Computed values

According to r2SCAN, BaThS₃ (Pnma) has a total spin moment of 0.00 μB per formula unit.
According to r2SCAN+U+rVV10, RbWCl6 (C2/c) has a total spin moment of 0.00 μB per formula unit.
At the r2SCAN+rVV10 level, Yb5PtSe4 (I4/m) shows a total spin moment of 0.00 μB per formula unit.
According to r2SCAN, Co3Ni12Pt (P4/mmm) has a total spin moment of 15.2 μB per formula unit.
According to r2SCAN+rVV10, BiOS (P1̄) has a total spin moment of 0.00 μB per formula unit.
At the r2SCAN level, ZrTaCoSi2 (I-4m2) (remark: another spin order may be lower) shows a total spin moment of 2.04 μB per formula unit.
According to r2SCAN, Mn₂Pd₃Pt₃ (Pmmm) has a total spin moment of 0.00 μB per formula unit.
At the r2SCAN level, Ba₂Cd₃Bi₄ (Cmce) shows a total spin moment of 0.00 μB per formula unit.
At the LDA level, Mo₄MnGaSe₈ (F4̄3m) (remark: doubtful: the smearing may have much effect on the result; another spin order may be lower) shows a total spin moment of 4.01 μB per formula unit.
According to HSE06, BiCuMg30O32 (P4/mmm) has a total spin moment of 0.00 μB per formula unit.
According to r2SCAN, InTiN₂ (P3) has a total spin moment of 0.00 μB per formula unit.
According to PBEsol, Hf3ZrRu4Co16 (P-43m) (remark: another spin order may be lower) has a total spin moment of 25.19 μB per formula unit.